Computed values

1. CsCuSe4 (space group P212121), neutral Cu vacancy, 48-atom cell: DFT-PBEsol average outward breathing displacement of the defect's nearest neighbours 0.089 Å, greatest distance moved by any host atom 0.202 Å
2. Sn3GeSi2 (space group No. 119), neutral Sn vacancy (V_Sn) (next to 4 Si), cell size N_atoms = 30: DFT-PBEsol average outward breathing displacement of the defect's nearest neighbours -0.824 Å, greatest distance moved by any host atom 2.654 Å